Simulation summary

r2SCAN gives GaSbO<sub>4</sub> (I4<sub>1</sub>md) a volume of the unit cell of 258.0 Å³ and a number of atoms in the cell of 24. PBEsol predicts that Ba<sub>5</sub>Sb<sub>2</sub>OSe (P4/mmm) has a volume of the unit cell (9 atoms) of 322.3 Å³. PET-MAD-S 1.6 (machine-learned potential) predicts that MoAl (Fd-3m) has a volume of the unit cell (16 atoms) of 238.6 Å³. PBE predicts that Mn6Os7Ga16 (Fm-3m) has a volume of the unit cell (116 atoms) of 1764 Å³ and a volume per atom of 15.21 Å³. BEEF-vdW predicts that TiV<sub>2</sub>TaC<sub>4</sub> (P2/m) has a volume of the unit cell (8 atoms) of 79.00 Å³ and a volume per atom of 9.875 Å³. r2SCAN predicts that hexagonal delafossite CuScO<sub>2</sub> has a volume of the unit cell of 101.7 Å³ and a number of atoms in the cell of 8. r²SCAN+U gives SrYCoO4 (Aem2) a volume of the unit cell of 333.5 Å³, a number of atoms in the cell of 28 and a volume per atom of 11.91 Å³. r²SCAN+U gives RbCdMoF6 (Imma) a volume of the unit cell (Z = 4) of 672.5 Å³. r2SCAN predicts that MgCd4S5 (P3m1) has a volume of the unit cell (20 atoms) of 497.2 Å³ and a volume per atom of 24.86 Å³. r2SCAN gives Ga<sub>4</sub>PAsSb<sub>2</sub> (I-4) a volume of the unit cell of 397.9 Å³ and a number of atoms in the cell of 16. r2SCAN gives Ca<sub>3</sub>HfGeO<sub>7</sub> (I4mm) a volume of the unit cell (Z = 2) of 303.4 Å³. PET-OMat-S (machine-learned potential) predicts that La2Pd4Pt2Ga (C2/m) has a volume of the unit cell of 350.1 Å³ and a number of formula units Z of 2. PBEsol predicts that SrZn<sub>2</sub>As<sub>2</sub> (P-3m1) has a volume of the unit cell (5 atoms) of 109.4 Å³. PBEsol gives TaAg5 (P4/mmm) a volume of the unit cell of 100.1 Å³ and a number of formula units Z of 1. r2SCAN gives Sc<sub>3</sub>Pt (Cmcm) a volume of the unit cell (16 atoms) of 349.0 Å³. vdW-DF-C09 gives Ag<sub>2</sub>YBiTe<sub>4</sub> (P2/m) a volume of the unit cell of 229.7 Å³ and a number of atoms in the cell of 8. EAM (force field) gives Ta<sub>2</sub>Ag (P4/nmm) (remark: doubtful: it relaxed to a cell whose proportions differ from the given one's by over 8%) a volume of the unit cell of 109.5 Å³ and a number of formula units Z of 2. PBEsol gives HfZrSi<sub>2</sub>S<sub>8</sub> (I-4m2) a volume of the unit cell (24 atoms) of 494.8 Å³ and a volume per atom of 20.62 Å³. r2SCAN predicts that LaMn<sub>2</sub>NTe<sub>2</sub> (Imm2) has a volume of the unit cell of 304.0 Å³ and a number of formula units Z of 2. rev-vdW-DF2 gives SnGeS2Se2 (P1) a volume of the unit cell (6 atoms) of 137.9 Å³. rev-vdW-DF2 predicts that GeSnO2 (P4mm) has a volume of the unit cell of 64.05 Å³ and a number of atoms in the cell of 4. HSE06 predicts that La<sub>2</sub>CrO<sub>6</sub> (C2/c) has a volume of the unit cell of 512.6 Å³, a number of formula units Z of 4 and a volume per atom of 14.24 Å³. r2SCAN gives ScNb<sub>2</sub>Mg (P4/mmm) a volume of the unit cell (Z = 1) of 78.13 Å³. r2SCAN gives UPtGe (P6<sub>3</sub>/mmc) a volume of the unit cell of 246.6 Å³ and a number of formula units Z of 4. PBEsol gives delafossite PdCoO<sub>2</sub> a volume of the unit cell (hexagonal axes, 12 atoms) of 121.0 Å³. WC predicts that Sr3O2S (P-3m1) has a volume of the unit cell (Z = 1) of 118.9 Å³. r2SCAN predicts that Sc<sub>6</sub>Mg<sub>2</sub>O (Fm-3m) has a volume of the unit cell (36 atoms) of 752.8 Å³ and a volume per atom of 20.91 Å³. PBEsol predicts that CoGe (F-43m) has a volume of the unit cell (Z = 4) of 140.6 Å³. PBE predicts that Rb<sub>2</sub>UO<sub>2</sub>Cl<sub>4</sub> (C2/m) has a volume of the unit cell of 539.1 Å³ and a number of formula units Z of 2. HSE06 gives MgZrNi2 (Immm) a volume of the unit cell (8 atoms) of 119.6 Å³. r2SCAN predicts that InSbO<sub>4</sub> (Cmmm) has a volume of the unit cell of 148.1 Å³, a number of atoms in the cell of 12 and a volume per atom of 12.34 Å³. r2SCAN gives Ta<sub>2</sub>AlB<sub>6</sub> (P6/mmm) a volume of the unit cell (9 atoms) of 80.55 Å³.